Calculated properties

Compound	Symmetry	Method	Unit cell volume (24 atoms) [Å³]	Volume per atom [Å³]
TaCu$_{2}$	#227	ADP (force field)	344.0	14.33